At the DFT-PBEsol level, TiOBr [Pmmn, orthorhombic] shows a ΔEf of -2.21 eV per atom. According to DFT (r2SCAN), the scandium niobium boride Sc2NbB5 [Cmcm, orthorhombic] has an average volume per atom of 10.3 Å^3/atom. At the hybrid DFT (HSE06) level, a Vac_N center in Al7BN8 [Cm, monoclinic] (Wyck. 2a, frac. coords. 0.42 0 0.67) shows a transition level ε(2+/3+) measured from the VBM of 0.82 eV, a transition level ε(2+/3+) measured down from the CBM of 4.24 eV, a transition level ε(+/2+) measured from the VBM of 1.06 eV, a transition level ε(+/2+) measured down from the CBM of 3.99 eV, a transition level ε(0/+) measured from the VBM of 4.14 eV and a transition level ε(0/+) measured down from the CBM of 0.92 eV. At the HSE06+D3(BJ) level, Pt3V2S6Se4 [P3m1, trigonal] (using the Nb2Pt3S6Se4 cell parameters) shows a calculated VBM–CBM gap of 0.00 eV. According to r2SCAN with HSE06 band edges, Ta on La's site in monoclinic LaTaO4 [P21/c] (remark: further charges may be stable) has an emission linewidth at 300 K for hole capture by the +1 charge state of 0.63 eV. At the DFT-PBEsol level, the beryllium indium aluminum sulfide BeInAlS4 [I-4, tetragonal] shows a calculated VBM–CBM gap of 2.30 eV. At the PET-OMat, on slabs that it relaxed and DFT didn't level, the potassium uranium selenide K3U2Se6 [R-3c, rhombohedral] shows a weighted surface energy of the Wulff shape (slabs relaxed by MLIP only) of 0.19 J/m2, a percentage of total facet area on the dominant form of the equilibrium habit, from slabs relaxed by a machine-learned force field (MLFF) alone of 79 %, a flatness of the Wulff polyhedron from surface slabs optimised solely by an ML potential of 1, a Wulff shape elongation (slabs relaxed with an MLIP only) of 4.32 and an ECS sphericity from surface slabs optimised with an ML potential alone of 0.74. According to DFT (r2SCAN), the (01-13) facet of platinum aluminum oxide Pt5Al2O4 [P3m1, trigonal] has a surface energy of 1.60 J/m2. At the DFT (r2SCAN) level, the gallium nitride GaN [P42/mnm, tetragonal] shows a largest eigenvalue of κ_lat (r2SCAN, phonon BTE, T = 300 K) of 183.10 W m⁻¹ K⁻¹. According to DFT (r2SCAN), Hf2IrZn intermetallic [P4/mmm, tetragonal] has a Hf–Ir nearest-neighbor distance of 2.82 Å and a Hf–Zn nearest-neighbor distance of 2.85 Å. At the PBEsol+SOC level, VTa4C2N3 [P3m1, trigonal] shows a calculated VBM–CBM gap of 0.00 eV. According to hybrid DFT (HSE06), Zn6VO16P3 [P1, triclinic] has a calculated VBM–CBM gap of 5.18 eV. According to TM, InAgSeTe [R3m, rhombohedral] ((0001) in-plane biaxial strain of -2.4%) has a mean density of states in a window of roughly ±0.2 eV centred on EF of 0.269 states/eV per atom, an elastic strain energy of 6.750 meV atom⁻¹ and a mean in-plane stress σ∥ (positive = tensile) of -1.344 GPa. At the DFT (r2SCAN) level, Au8ZnGa2 intermetallic [P-1, triclinic] shows an average Au Bader charge of -0.28 e, an average Zn Bader charge of 0.70 e and an average Ga Bader charge of 0.78 e. At the r2SCAN+rVV10 level, the bismuth antimonide BiSb [R3m, rhombohedral] shows a reflectance at 450 nm of 80 %, a reflectance at 550 nm of 78 %, a reflectance at 633 nm of 74 % and a reflectance at 650 nm of 73 %. At the r2SCAN+rVV10 level, TlNdTe2 [R-3m] (at 300 K) shows a 3rd-order/2nd-order force ratio in percent for thermal displacements with classical statistics of 23, a percentage share of four-phonon interactions in the scattering of heat-conducting phonons of 16 and a 100 × κC/(κP + κC) of 6.